DFT results

| compound | symmetry | theory | result |
|---|---|---|---|
| tetragonal In3P2Sb | I-4m2 | LDA | unit cell volume (12 atoms) 328.9 Å³ |
| hexagonal Y2RuIn3 | P63/mmc | PBEsol | cell volume V 262.0 Å³; number of formula units Z 2; volume per atom 21.83 Å³ |